Task: estimate the r2SCAN meta-GGA result for ThCd₃ (space group P6₃/mmc).
Answer: magnetic moment 0.00 μB/formula unit